[DFT-r2SCAN] Nb5Cr in Cmmm: ΔEf = 0.1 eV atom⁻¹